Calculated properties

[r2SCAN+rVV10] Y8SbAs3Te4 (R-3m, #166): compression modulus = 72 GPa
[PBEsol+D3] Ag2SiS3 (Cc, #9) (remark: doubtful): direction-averaged hole mass mh (harmonic mean) = 0.831 m_0
[HSE06 hybrid DFT] NbP2Se8 (P-4n2): calculated minimum direct energy gap = 1.78 eV, calculated Eg (with SOC) = 1.72 eV
[HSE06 hybrid DFT] Hf5K4O12 (P-3m1, #164): calculated energy band gap = 4.8 eV
[r2SCAN meta-GGA] MnWP2 (P6_3/mmc, #194): position of the reflectivity dip = 690 nm, reflectance at the dip = 46 %
[r2SCAN+rVV10] AgAsBr4 (C2/c, #15): mh* (4° from c*) = 0.27 m_0, mh* along b = 1.3 m_0, valence-band hole effective mass at an angle of 4° to a = 2.2 m_0
[r2SCAN meta-GGA] Ga7PtSr2 (P-4m2, #115): hyperbolic spectral bandwidth Δ(ħω) = 0.00 eV, interband ε2 averaged over 800–2500 nm = 30
[r2SCAN meta-GGA] CrV7 (I4/mmm, #139): mean atoms-in-molecules (AIM) charge on V = 0.10 e, mean atoms-in-molecules (AIM) charge on Cr = -0.69 e
[MACE-MPA-0 (machine-learned potential)] Zr2Fe2Sn (Cmmm): lowest zone-center optical phonon frequency (negative if imaginary) = 85.18 cm^-1
[HSE06 hybrid DFT] Al6InN7 (R3m, #160), uniaxial strain ∥ [0001]: -0.5%: calculated energy band gap = 2.6 eV
[r2SCAN meta-GGA] AlMn8Ti7 (Pm-3m, #221): ρ = 6.02 g/cc, cohesive energy (E_coh) = 4.05 eV per atom, N(EF) = 0.75 per eV per atom
[r2SCAN meta-GGA] Ti3NiS6 (P-31c, #163): compression modulus = 69 GPa
[r2SCAN meta-GGA] ordered Al0.6Ga0.4Sb0.4As0.6 (Cm, #8): ρ = 4.540 g/cc, average nearest-neighbour interatomic distance = 2.496 Å, unit cell dimension a = 13.76 Å, unit-cell parameter b = 4.150 Å, c-axis length = 10.15 Å, β (conventional cell) = 119.6 degrees
[r2SCAN meta-GGA] Ti4NiBi2 (I4/mcm): ΔEf = -0.3 eV per atom
[HSE06 hybrid DFT] RuCrV6 (P4/mmm, #123): calculated energy band gap = 0.0 eV
[revTPSS] Ga3Ir3Ti2HfMg3 (Imm2, #44) (remark: doubtful: it includes the strain energy of another functional's geometry): ΔEf = -0.6 eV per atom
[r2SCAN meta-GGA] ZrSiSb2 (Pm, #6): ε2^inter(3 eV) = 27, ε2^inter(5 eV) = 13
[r2SCAN meta-GGA] MnVY2C3 (C2/m, #12): formation energy ΔEcp relative to the most competing phases = 49 meV/atom, N(EF) = 0.38 per eV per atom
[HSE06 hybrid DFT] BaSrPdO3 (Imm2): calculated minimum direct energy gap = 2.28 eV, calculated Eg (with SOC) = 2.04 eV
[HSE06 hybrid DFT] CdHgZn2Te2Se2 (Cm): ΔEf = -0.6 eV per atom
[r2SCAN meta-GGA] VRuP (P-62m) (remark: With all its spins parallel, the crystal lies 32 meV per spin above this order in r2SCAN, which is far less than in the model. So its spins don't follow the model, and none of these values can be relied on): site-averaged V spin moment (incl. induced contributions) = 1.79 μB
[r2SCAN+rVV10] non-crystalline GeTeSe (atomic ratio Ge:Te:Se = 17:9:74) (remark: a learned potential made the glass; its conductivities tend to be high): κ_min (Cahill-Pohl, 300 K) = 0.23 W/m-K, Cahill–Pohl κ_min in the high-temperature limit = 0.24 W/m-K, longitudinal elastic wave speed = 2.03 km/s, transverse sound speed cT = 1.09 km/s
[r2SCAN meta-GGA] Zn2BeMnS4 (I-42m, #121), in the MgBeZn2S4 lattice: threshold energy for strong absorption (10 per micrometer) = 3.974 eV, reflectance R at λ = 589 nm = 18.15 %, RI at 589 nm = 2.484, absorption index k at 589 nm = 0.000, RI at 193 nm = 2.629, absorption index k at 193 nm = 1.502
[r2SCAN+rVV10] Cs2SbAs2 (Fmmm): E above hull = 16 meV/atom, cohesive energy (E_coh) = 2.65 eV per atom, ρ = 4.28 g/cc, formation energy per atom including spin-orbit coupling = -0.553 eV per atom
[PBEsol+D3(BJ)] Mg2PbS3 (P-3m1), +2% biaxial strain in the (0001) plane, other dimensions held: elastic strain energy = 7.563 meV/atom, mean in-plane stress σ∥ (positive = tensile) = 3.117 GPa
[r2SCAN meta-GGA] Ho2Si4CN6 (P2_1/c, #14): single-crystal elastic constant C44 = 110 GPa, single-crystal elastic constant C55 = 124 GPa, single-crystal elastic constant C66 = 101 GPa, single-crystal elastic constant C15 = -10.6 GPa, single-crystal elastic constant C25 = 24.5 GPa, single-crystal elastic constant C35 = 2.6 GPa
[r2SCAN with HSE06 band edges] NZP-type BaZr4P6O24, chlorine-on-oxygen substitution, 18f site at (0.07, 0.22, 0.7), most favorable growth conditions for the defect: defect formation energy ΔHD,q (q = +1, EF = EV) = -2.17 eV, defect formation energy ΔHD,q (q = 0, EF = EV) = 2.30 eV, defect formation energy ΔHD,q (q = -1, EF = EV) = 6.16 eV
[r2SCAN meta-GGA] K2RbCs3F6 (C2/m, #12): effective hole mass mh parallel to [10−1] = 3.0 m_0, mh* along b = 21 m_0, effective hole mass mh parallel to [101] = 22 m_0
[r2SCAN meta-GGA] InCuGd (P-62m, #189) (remark: doubtful: it includes the strain energy of another functional's geometry): ΔEf = -0.4 eV per atom
[r2SCAN shifted to the HSE06 gap] GaNiZrLi (F-43m, #216): direct absorption coefficient at 589 nm = 66 per μm, ideal solar cell efficiency for a 0.5 μm thick absorber with direct absorption only = 21.4 %
[HSE06+D3] silicon(IV) selenide (P-4m2, #115), two-dimensional (2D) nanosheet, 3 layers thick: calculated energy band gap = 2.0 eV; vs measured: bulk SiSe2 (phase not stated): band gap = 2.4 eV
[r2SCAN meta-GGA] TiRb2Si6O15 (Cc, #9) (remark: signs depend on the cell's orientation): electronic EO coefficient r11^el = -0.12 pm/V, electronic EO coefficient r21^el = 0.02 pm/V, electronic EO coefficient r51^el = 0.13 pm/V, electronic EO coefficient r31^el = -0.08 pm/V, electronic EO coefficient r23^el = 0.05 pm/V, electronic EO coefficient r62^el = 0.02 pm/V